Computed values

Al3GaP4 (space group P-43m, No. 215) / r2SCAN meta-GGA / average self-force constant of Ga: 164 N/m / average self-force constant of Al: 182 N/m / average self-force constant of P: 200 N/m
CrRu2Ge (space group Fm-3m, No. 225) / r2SCAN meta-GGA / average self-force constant of Ru: 235 N/m / average self-force constant of Cr: 208 N/m / average self-force constant of Ge: 175 N/m
Sr3GeTe4 (space group Pmn21) / r2SCAN+rVV10 / average self-force constant of Sr: 66 N/m / average self-force constant of Ge: 58 N/m / average self-force constant of Te: 69 N/m
ZnEu2BaO5 (space group Pnma, No. 62) / r2SCAN meta-GGA / average self-force constant of Ba: 80 N/m / average self-force constant of Eu: 218 N/m / average self-force constant of Zn: 164 N/m / average self-force constant of O: 121 N/m
cesium hexafluorobromate (space group R-3, No. 148) / r2SCAN meta-GGA / average self-force constant of Cs: 28 N/m / average self-force constant of Br: 614 N/m / average self-force constant of F: 91 N/m
AlTb (space group Pbcm, No. 57) / r2SCAN meta-GGA / average self-force constant of Tb: 85 N/m / average self-force constant of Al: 92 N/m